First-principles data

YOF(0001) (R-3m) on top of WSe2(0001) (P63/mmc) / r2SCAN+rVV10 / separation work 0.28 J/m^2 / shortest interfacial contact distance 3.10 Å / dipole-induced potential shift at the interface -0.04 eV
C18H20N4O8 [P-1, No. 2] / r2SCAN+rVV10 / nearest-neighbour H–N distance 1.02 Å / nearest-neighbour C–H distance 1.08 Å / nearest-neighbour O–N distance 1.23 Å / nearest-neighbour C–O distance 1.24 Å / distance between nearest carbon atoms 1.38 Å
BaTiF6 [Fm-3m, No. 225] / DFT-r2SCAN / energy separation between the two highest valence bands 0.00 eV
BaAu2As2 [C2/m, No. 12] / DFT-r2SCAN / unscreened intraband plasma energy 3.24 eV / minimum unscreened plasma energy over polarizations 2.60 eV / lowest plasmon energy 11.13 eV / absorptance averaged over the solar spectrum in the opaque limit 53 % / fraction of daylight transmitted by a 10-nm-thick film 37 % / hyperbolic bandwidth 0.00 eV